AlSe2 (C2/m) by r²SCAN+rVV10 shifted to the HSE06 gap -> calculated absorption onset relative to the band gap 0.63 eV, direct absorption onset at α = 10 μm⁻¹ 2.77 eV, direct absorption coefficient at 589 nm 0.13 per μm, ideal solar cell efficiency for a 0.5 μm thick absorber with direct absorption only 12.4 %
RbPaSe2S (P4/mmm) by r²SCAN+rVV10 shifted to the HSE06 gap -> calculated absorption onset relative to the band gap 0.06 eV, direct absorption onset at α = 10 μm⁻¹ 1.76 eV, direct absorption coefficient at 589 nm 30 per μm, ideal solar cell efficiency for a 0.5 μm thick absorber with direct absorption only 28.6 %
PbIn2I2Br2 (C2/m) by r²SCAN+rVV10 shifted to the HSE06 gap -> calculated absorption onset relative to the band gap 0.15 eV, direct absorption onset at α = 10 μm⁻¹ 2.95 eV, direct absorption coefficient at 589 nm 1.1 per μm, ideal solar cell efficiency for a 0.5 μm thick absorber with direct absorption only 18.7 %
Sn4SeS3 (Pmn2_1) by r²SCAN+rVV10 shifted to the HSE06 gap -> calculated absorption onset relative to the band gap 0.17 eV, direct absorption onset at α = 10 μm⁻¹ 1.88 eV, direct absorption coefficient at 589 nm 19 per μm, ideal solar cell efficiency for a 0.5 μm thick absorber with direct absorption only 20.2 %
RbCuPaS3 (Cmcm) by r²SCAN+rVV10 shifted to the HSE06 gap -> calculated absorption onset relative to the band gap 0.05 eV, direct absorption coefficient at 589 nm 1.5 per μm, ideal solar cell efficiency for a 0.5 μm thick absorber with direct absorption only 18.7 %
CuPtRhS4 (Imma) by r²SCAN shifted to the HSE06 gap -> calculated absorption onset relative to the band gap 0.32 eV, direct absorption onset at α = 10 μm⁻¹ 1.77 eV, direct absorption coefficient at 589 nm 17 per μm, ideal solar cell efficiency for a 0.5 μm thick absorber with direct absorption only 23.3 %
Ba2CoTaO6 (Immm) by r²SCAN+U shifted to the HSE06 gap -> calculated absorption onset relative to the band gap 0.05 eV, direct absorption onset at α = 10 μm⁻¹ 2.76 eV, direct absorption coefficient at 589 nm 0.00 per μm, ideal solar cell efficiency for a 0.5 μm thick absorber with direct absorption only 12.6 %
La2GeAt2 (R-3m) by r²SCAN shifted to the HSE06 gap with spin–orbit coupling -> calculated absorption onset relative to the band gap 0.23 eV, direct absorption onset at α = 10 μm⁻¹ 0.79 eV, direct absorption coefficient at 589 nm 20 per μm, ideal solar cell efficiency for a 0.5 μm thick absorber with direct absorption only 9.9 %
Ba2Cu2FeF12 (P-1) by r²SCAN+U shifted to the HSE06 gap -> calculated absorption onset relative to the band gap 0.06 eV, direct absorption onset at α = 10 μm⁻¹ 0.79 eV, direct absorption coefficient at 589 nm 0.45 per μm
Ca3Ti5O12 (C2/c) by r²SCAN+U shifted to the HSE06 gap -> calculated absorption onset relative to the band gap 0.05 eV, direct absorption onset at α = 10 μm⁻¹ 5.76 eV, direct absorption coefficient at 589 nm 0.00 per μm, ideal solar cell efficiency for a 0.5 μm thick absorber with direct absorption only 14.1 %
BaCu2GeS4 (P3_121) by r²SCAN shifted to the HSE06 gap -> calculated absorption onset relative to the band gap 0.05 eV, direct absorption onset at α = 10 μm⁻¹ 3.00 eV, direct absorption coefficient at 589 nm 0.00 per μm, ideal solar cell efficiency for a 0.5 μm thick absorber with direct absorption only 13.2 %
Os2AsP3 (Pm) by r²SCAN shifted to the HSE06 gap -> calculated absorption onset relative to the band gap 0.43 eV, direct absorption onset at α = 10 μm⁻¹ 2.18 eV, direct absorption coefficient at 589 nm 7.9 per μm, ideal solar cell efficiency for a 0.5 μm thick absorber with direct absorption only 19.6 %